Calculated properties

With DFT-PBEsol, we obtain for Li2HgS2 in I4/mmm an average sound velocity v_m of 1.09 km s⁻¹, a maximum speed of sound in any direction of 4.59 km s⁻¹, a lowest elastic wave velocity along any direction of 0.47 km s⁻¹, an acoustic impedance Z (polycrystal) of 10.2 MRayl and a Cahill minimum thermal conductivity κ_min at room temperature of 0.32 W/mK.